DFT results

Formula, Space group, Theory, Result
Pd3PtSn8, Pm-3m, PBEsol, volume of the conventional unit cell 269.2 Å³; number of atoms in the cell 12
CHf2P, "R-3m, no. 166", optB88-vdW, volume of the conventional unit cell (hexagonal axes) 182.2 Å³; number of atoms in the cell 12; volume per atom 15.18 Å³
Ge2Bi2S5, R3m, rVV10, volume of the conventional unit cell (hexagonal axes) 677.5 Å³; number of atoms in the cell 27; volume per atom 25.09 Å³
Ge2NiPd, "P21/m, no. 11", PBE, volume of the conventional unit cell 121.6 Å³; number of formula units Z 2
HfMg2B6, R-3m, PBE, volume of the unit cell (hexagonal axes) 263.9 Å³; number of atoms in the cell 27
LaGa6, Pm-3m, WC, cell volume (Z = 1) 201.7 Å³
AlSiTi, "P3212, no. 153", PBEsol, conventional cell volume (9 atoms) 135.5 Å³
F6RhTl, "C2/m, no. 12", r²SCAN+rVV10, unit-cell volume (16 atoms) 212.3 Å³; volume per atom 13.27 Å³
2H-MoSe2, -, vdW-DF3-opt2, cell volume 123.6 Å³; number of formula units Z 2
AgLi2N, "P4/mmm, no. 123", PET-OMat-S (machine-learned potential), cell volume 64.12 Å³; number of formula units Z 1
CNVZr, "R3m, no. 160", PET-OMAD-S (machine-learned potential), "cell volume V (hexagonal axes, Z = 3) 124.2 Å³"
In3PSb2, Imm2, PBEsol, cell volume V 375.1 Å³; number of atoms in the cell 12
AgMg2Rh, "Fm-3m, no. 225", MS2, unit cell volume 256.8 Å³; number of atoms in the cell 16; volume per atom 16.05 Å³
C17Fe5NiO16, "P-1, no. 2", rVV10, cell volume V (Z = 2) 1124 Å³
CaYLi2Ga2, P-3m1, HSE12s, cell volume V (6 atoms) 137.5 Å³
CdPbSb4Sn2, "I-4, no. 82", LDA, unit cell volume 572.6 Å³; number of atoms in the cell 16
Ag3GeO4, P-43n, r²SCAN, unit-cell volume 219.4 Å³; number of atoms in the cell 16
A15 SnZr3, "Pm-3n, no. 223", HSE06, unit-cell volume (Z = 2) 178.0 Å³; volume per atom 22.25 Å³
half-Heusler TiCoSb, F-43m, WC, unit-cell volume (Z = 4) 197.6 Å³
Al3InP4, "P-43m, no. 215", r²SCAN+rVV10, volume of the conventional unit cell 172.6 Å³; number of formula units Z 1
Cu2NaS2, "Pnnm, no. 58", rev-vdW-DF2, volume of the unit cell (10 atoms) 182.3 Å³
Al2O5Zr, "Pmmn, no. 59", r²SCAN, unit cell volume (Z = 2) 170.6 Å³
F9Mg2Rb3Sr, "P-3m1, no. 164", r²SCAN, conventional cell volume (Z = 1) 231.8 Å³
AlMg3N3, "R3m, no. 160", r²SCAN, "unit-cell volume (hexagonal axes, 21 atoms) 247.6 Å³"
CdCu7, "Fm-3m, no. 225", PBEsol, conventional cell volume (32 atoms) 398.0 Å³
Hf3TiO8, P-4m2, PBEsol, unit-cell volume (12 atoms) 126.3 Å³
cuprite Cu2O, -, r²SCAN+U, volume of the unit cell 77.64 Å³; number of atoms in the cell 6
AlGaP2Se8, C2, MACE-MPA-0+D3(BJ) (machine-learned potential), volume of the unit cell 609.7 Å³; number of formula units Z 2
Ni6O9V2, "R-3, no. 148", r²SCAN+U, cell volume (hexagonal axes) 491.6 Å³; number of formula units Z 3
Mg3Hf2TiIr3Ga3, Imm2, HSE06, conventional cell volume (24 atoms) 377.7 Å³
AgNi2O4Pd, "C2/m, no. 12", r²SCAN, unit-cell volume (Z = 2) 175.4 Å³
NbO8Sc2Ta, "C222, no. 21", PBEsol, conventional cell volume 313.9 Å³; number of formula units Z 2